Calculated properties

Crystal, Symmetry, Functional, WGP extinction ratio at 248 nm [dB], 248 nm transmittance as a wire-grid polarizer [%]
Er7Au2Te2, C2/m, "Meep, on r²SCAN+rVV10", 31.9, 44
copper cobaltite, "I4_1/amd, No. 141", "Meep, on r²SCAN+U with the gap of HSE06", 24.9, 37